Simulation summary

## Sb2Ga2PAs3 (space group Pm, #6)
PET-OMat-S (machine-learned potential) results
unit cell volume: 225.5 Å³
number of formula units Z: 1

## MgIn5Ga2 (space group I4/mmm, #139)
r²SCAN results
conventional cell volume (16 atoms): 381.1 Å³
volume per atom: 23.82 Å³

## Sr3S2I2 (space group R-3m, #166)
r2SCAN+rVV10 results
volume of the conventional unit cell (hexagonal axes, 21 atoms): 709.4 Å³

## HfN (space group P63/mmc)
GGA-PBE results
unit-cell volume: 46.98 Å³
number of formula units Z: 2

## Ta3TiV2Cu2 (space group Pmm2)
BEEF-vdW results
cell volume: 124.7 Å³
number of formula units Z: 1

## Ag2TaNbO6 (space group C2/c, #15)
MACE-MPA-0 (machine-learned potential) results
volume of the conventional unit cell (40 atoms): 597.6 Å³

## Zn2N (space group R-3m, #166)
r²SCAN results
volume of the unit cell (hexagonal axes, Z = 9): 342.9 Å³

## ScBiO3 (space group P2_1/c, #14)
SevenNet-0 (machine-learned potential) results
unit cell volume: 288.9 Å³
number of formula units Z: 4
volume per atom: 14.45 Å³

## HfSnGe2O8 (space group I-4, #82)
r²SCAN results
unit-cell volume: 247.8 Å³
number of atoms in the cell: 24

## K2Ag2SiS4 (space group Fddd, #70)
r2SCAN+rVV10 results
unit-cell volume (Z = 8): 1708 Å³

## As2O3 (space group P2_1, #4)
r2SCAN+D4 results
cell volume V: 161.6 Å³
number of formula units Z: 2

## Pb2Sb2O5 (space group P-3m1, #164)
r2SCAN+rVV10 results
cell volume V: 146.7 Å³
number of atoms in the cell: 9

## ThCuAsO (space group P4/nmm, #129)
HSE06+D3 results
conventional cell volume: 126.8 Å³
number of formula units Z: 2

## InB3N4 (space group Imm2, #44)
PBE+D3(BJ) results
cell volume (Z = 2): 182.5 Å³
volume per atom: 11.41 Å³

## CrNiSi2 (space group P4/mmm, #123)
r²SCAN results
cell volume V (4 atoms): 45.68 Å³

## LaScHfPt2 (space group F222, #22)
GGA-PBEsol results
cell volume (Z = 4): 445.9 Å³